Computed values

According to PBEsol, CaAg<sub>2</sub>InS<sub>4</sub> [#121] has a unit cell volume (Z = 2) of 340.1 Å³. At the PET-OMat-S (machine-learned potential) level, PdNiIn2 [P4/mmm] shows a unit cell volume (Z = 1) of 67.36 Å³. At the PBEsol level, Hf<sub>5</sub>Ni<sub>7</sub>Cu<sub>5</sub>Al<sub>3</sub> [#160] shows a volume of the conventional unit cell (hexagonal axes) of 817.2 Å³ and a number of atoms in the cell of 60. According to r²SCAN+rVV10, Sn<sub>5</sub>S<sub>6</sub> [#12] has a cell volume (22 atoms) of 569.8 Å³ and a volume per atom of 25.90 Å³. At the PBE level, Mo<sub>2</sub>RuIrO<sub>8</sub> [#65] shows a cell volume of 266.1 Å³ and a number of formula units Z of 2. At the MACE-MPA-0 (machine-learned potential) level, orthorhombic Ag2SO4 [Fddd] shows a conventional cell volume (56 atoms) of 819.4 Å³ and a volume per atom of 14.63 Å³. At the PBEsol level, LaNiSb [#194] shows a unit cell volume of 275.5 Å³, a number of formula units Z of 4 and a volume per atom of 22.96 Å³. At the r2SCAN level, Zr<sub>3</sub>RuRh<sub>2</sub> [#123] shows a unit-cell volume of 105.2 Å³ and a number of formula units Z of 1. At the HSE06 level, CsVF<sub>3</sub> [#194] shows a conventional cell volume of 190.8 Å³, a number of atoms in the cell of 10 and a volume per atom of 19.08 Å³. According to HSE06, SmNiO<sub>3</sub> [#148] has a volume of the unit cell (hexagonal axes) of 322.5 Å³ and a number of formula units Z of 6. According to PBEsol, HfTiSi4 [Pm] has a cell volume V of 89.55 Å³ and a number of atoms in the cell of 6. At the r2SCAN level, ScCoPt<sub>5</sub>Sn [#123] shows a unit-cell volume (Z = 1) of 124.6 Å³. According to r2SCAN, Ba<sub>2</sub>Sr<sub>2</sub>N<sub>2</sub>FBr [#10] has a cell volume V of 384.6 Å³, a number of formula units Z of 2 and a volume per atom of 24.04 Å³. According to BLYP, Ca<sub>3</sub>PbF<sub>8</sub> [#221] has a volume of the conventional unit cell (Z = 1) of 183.7 Å³. According to r2SCAN, ordered CsSn<sub>0.5</sub>Ge<sub>0.5</sub> [#120] has a cell volume of 2773 Å³, a number of atoms in the cell of 64 and a volume per atom of 43.33 Å³. At the r2SCAN level, YPS4 [I41/acd] shows a conventional cell volume (96 atoms) of 2202 Å³. According to LDA, bcc Fe has a unit cell volume (2 atoms) of 21.17 Å³. According to PBE+D3, Rb<sub>3</sub>HI<sub>2</sub> [#123] has a cell volume (6 atoms) of 296.8 Å³. At the r2SCAN level, Pd2HfGe2 [I4/mmm] shows a cell volume (Z = 2) of 167.6 Å³. According to PBEsol, CdSiCl<sub>6</sub> [#148] has a unit cell volume (hexagonal axes, 24 atoms) of 519.6 Å³ and a volume per atom of 21.65 Å³. At the vdW-DF3-opt2 level, W<sub>3</sub>Zn<sub>2</sub>CdAl<sub>6</sub> [#69] shows a unit-cell volume of 729.9 Å³ and a number of formula units Z of 4. According to r²SCAN+SOC, tantalum niobium copper silicide (TaNbCu₂Si₄) [P4mm] has a volume of the unit cell of 111.3 Å³ and a number of atoms in the cell of 8. According to PBEsol, IrBe2Al [Fm-3m] has a volume of the unit cell (16 atoms) of 174.2 Å³ and a volume per atom of 10.89 Å³. According to HSE06, MgCd<sub>2</sub>ZnTe<sub>4</sub> [#160] has a cell volume V (hexagonal axes) of 800.3 Å³ and a number of formula units Z of 3. At the HSEsol level, LiTl<sub>7</sub>Sn<sub>8</sub>P<sub>8</sub>S<sub>32</sub> [#1] shows a cell volume of 1370 Å³ and a number of atoms in the cell of 56. According to EAM (force field), FeCoNi3Pt3 [C2/m] has a unit-cell volume (Z = 2) of 194.1 Å³ and a volume per atom of 12.13 Å³. At the r²SCAN+rVV10 level, chalcopyrite MgGeAs<sub>2</sub> shows a volume of the unit cell (16 atoms) of 390.7 Å³ and a volume per atom of 24.42 Å³. According to LDA, RuPt<sub>3</sub> [#123] has a cell volume of 57.08 Å³, a number of formula units Z of 1 and a volume per atom of 14.27 Å³. According to GFN1-xTB (tight binding), GeSi<sub>11</sub> [#115] has a cell volume (12 atoms) of 265.9 Å³ and a volume per atom of 22.16 Å³. At the vdW-DF2 level, Ti<sub>2</sub>PSb [#194] shows a unit cell volume of 156.7 Å³, a number of formula units Z of 2 and a volume per atom of 19.58 Å³. According to r²SCAN+rVV10, GdHCl2 [P63/mmc] has a cell volume V (8 atoms) of 160.2 Å³. According to r2SCAN, Ni<sub>3</sub>CuBe<sub>2</sub>Zn [#107] has a unit cell volume of 138.9 Å³ and a number of formula units Z of 2.